Crystal	Space group	Case	Functional	Bayesian error estimate for the OH adsorption energy (BEEF-vdW) [eV]	Bayesian error estimate for the OOH adsorption energy (BEEF-vdW) [eV]	BEEF-vdW ensemble uncertainty in the adsorption energy difference between OH and OOH [eV]
RhIr2S4	C2/m, no. 12	(100) slab, slab: large	the study of adsorption in BEEF-vdW (on RPBE's structures)	0.11	0.37	0.33